Simulation summary

AgTa(PO4)2 (C2/m) was studied in DFT-r2SCAN (remark: elastically unstable), where its elastic constant (C11) equals 104 GPa, its elastic constant (C12) equals 54.1 GPa, its elastic constant (C13) equals 26.7 GPa, its elastic constant (C22) equals 170 GPa, its elastic constant (C23) equals 26.7 GPa and its elastic constant (C33) equals 41.0 GPa.